Simulation summary

the BiO2(111)/ZrSe2(0001) interface was studied in r2SCAN+rVV10, where its separation work equals 0.263 J m⁻², its smallest cross-interface atomic separation equals 1.78 Å and its interface dipole Δ equals 0.993 eV.